Computed values

Compound; Symmetry; Case; Method; Result
LiNi12IrO14(3-1-24) slab; R-3; on: cation; r²SCAN+U; "CO adsorption energy at a metal or metalloid cation site -3.33 eV; H2O adsorption energy at a metal or metalloid cation site -1.20 eV; cation-site adsorption energy of CO relative to that of H2O -2.13 eV"
FeTi2VO6(100) slab; P1; on: cation; r²SCAN+U; CO adsorption energy at a metal or metalloid cation site -1.10 eV